compound & symmetry & case & method & remark & result \\
\hline
MoNiIr & Imm2 & - & r²SCAN & - & reflection dip wavelength λ$_{dip}$ 480 nm; dip reflectivity R$_{dip}$ 62 % \\
Ni$_2$Si (101) (Pnma)/GeS (100) (Pnma) contact & - & - & r2SCAN+rVV10 with HSE06 band edges & this method failed a lab check: a barrier's change between two metals on one substrate & n-type SBH 0.77 eV; p-type SBH 0.92 eV \\
Mg$_2$GeSiN$_4$ & Pmn2$_1$ & - & r²SCAN & - & Fröhlich α (electrons) 0.725; stabilisation energy of the electron polaron 72 meV; e⁻ polaron eff. mass 0.35 mₑ; hole Fröhlich parameter α$_h$ 2.09; hole polaron binding energy 211 meV; mean LO phonon frequency ω$_{LO}$ 98 meV \\
La$_3$GaP$_4$ & Pnma & - & r2SCAN+rVV10 & - & volume 25.0 Å3/atom \\
NiAgCu$_3$ & Imm2 & - & MS1 & - & near-Fermi-level density of states (DOS, window half-width ≈ 0.2 eV) 0.454 states/eV per atom \\
V$_{17}$Fe$_3$Sb$_{16}$ & P2 & - & r²SCAN & - & crystal density 6.88 g/cm^3; energy relative to competing phases 98 meV per atom; cohesive energy per atom 3.88 eV atom⁻¹; N(E$_F$) 0.38 per eV per atom \\
NbCo$_2$Zn & Fm$\bar{3}$m & - & r²SCAN & - & lowest ω$_{opt}$(Γ) (< 0 if imaginary) 211.0 cm⁻¹ \\
KNbO$_3$ (100) (Amm2)/SrZrO$_3$ (100) (Pm$\bar{3}$m) & - & - & r2SCAN+rVV10 & - & ideal work of separation (W$_{sep}$) 1.02 J/m^2; shortest distance across the interface 2.18 Å; interface dipole (ID) -1.45 eV \\
Ba$_2$Ca$_2$BiSbN & I4mm & - & r2SCAN+rVV10 & - & free-carrier plasma frequency 2.29 eV; rms band velocity at the Fermi level 3.63 ×10⁵ m/s; resistivity–mean free path product (ρλ) 35.7 ×10⁻¹⁶ Ω m²; plasma frequency along the direction where it is lowest 1.98 eV; maximum plasma energy ħω_p 2.43 eV; ρ × λ (best axis) 32.6 ×10⁻¹⁶ Ω m² \\
In2Sn & C2/m & - & SevenNet-0 (machine-learned potential) & - & volume 27.8 Å3/atom \\
antiperovskite Sc$_3$PbB & - & - & r²SCAN & - & G 72.2 GPa; elastic modulus (E) 168 GPa; Poisson's ratio σ 0.17; crystal density 5.75 g/cm^3; inverse volume compressibility 84.3 GPa; universal anisotropic index 0.09 \\
AlSb$_2$Te(110) surface & P4/mmm & - & r2SCAN+rVV10 & - & vacuum work function 4.15 eV \\
Na$_3$TiV$_3$O$_8$ & C2/m & - & r2SCAN+U & - & conduction-band effective mass at 11° from the a axis 1.8 mₑ; m$_e$*[010] 2.4 mₑ; electron effective mass at 11° from c* 5.7 mₑ \\
MgCuZn$_3$ & Cmcm & - & r²SCAN & elastically unstable & elastic stiffness C44 -96.8 GPa; elastic stiffness C55 47.8 GPa; elastic stiffness C66 50.3 GPa \\
KTaO3 & Pm-3m & +3.6% shear strain between [001] and [110] & PET-OMat-S (machine-learned potential) & - & ΔE vs. the undeformed cell 5.196 meV per atom; shearing stress 3.530 GPa \\
MgCdSn$_2$P$_4$ & I$\bar{4}$ & - & PBEsol & - & theoretical energy band gap 0.85 eV \\
half-Heusler ScAuSn & F-43m & - & r2SCAN + SOC & The undoped crystal's own electrons and holes change the coefficient by 10 μV/K or more up to 10¹⁹ per cm³ at 300 K, up to 10²⁰ at 600 K and up to 10²⁰ at 900 K, and the second set's often at heavier doping and lower temperature too. Those values, of which some even have their sign reversed, hang on the gap, and on giving electrons and holes the same relaxation time. r2SCAN usually makes a gap too narrow. HSE06 gives these bands a gap of 0.17 eV & σ/τ (undoped, 300 K) 0.55 ×10¹⁸ per Ω m s; σ/τ (undoped, 600 K) 3.4 ×10¹⁸ per Ω m s; σ/τ (undoped, 900 K) 8.0 ×10¹⁸ per Ω m s \\
La$_3$Cu$_3$Bi$_4$ & I$\bar{4}$3d & carbon-for-bismuth substitution (C$_{Bi}$) & r2SCAN+rVV10 with HSE06 band edges & - & ε(0/1-) − E$_v$ 0.01 eV; E$_c$ − ε(0/1-) 0.52 eV \\
Ba(N$_3$)$_2$ & P2$_1$/m & sulfur-for-nitrogen substitution (S$_{N}$), position 2e, fractional coordinates 0.78, 0.25, 0.58, with the crystal's decomposition phases as atomic reservoirs & r2SCAN with HSE06 band edges & further charges may be stable & formation energy in the +1 charge state with the Fermi level at the valence band maximum 1.51 eV; formation energy in the 0 charge state with the Fermi level at the valence band maximum 3.59 eV; formation energy in the -1 charge state with the Fermi level at the valence band maximum 6.31 eV \\
Bi$_4$Te$_4$SO & P2/m & - & B3LYP & doubtful: it includes the strain energy of another functional's geometry & mixing energy relative to Bi$_2$Te$_2$S and Bi$_2$Te$_2$O in the R$\bar{3}$m structure 26.10 meV per atom \\
Cs$_2$Pu$_3$S$_6$ & C2/m & - & r2SCAN+rVV10 & - & total spin moment (SOC included) 13.56 μB per formula unit \\
ordered AlP$_{0.4}$As$_{0.6}$ & I$\bar{4}$m2 & at 3 GPa & DD-r2SCANH & - & theoretical energy band gap 2.33 eV \\
ScNiSi3 & Cmmm & - & r²SCAN & - & Drude plasma frequency in the a direction 5.0 eV; plasma frequency along the b axis 2.6 eV; ħω_p,c 4.7 eV \\
Ba2VO4 & I4/mmm & - & r²SCAN & - & G 51 GPa; elastic modulus (E) 130 GPa \\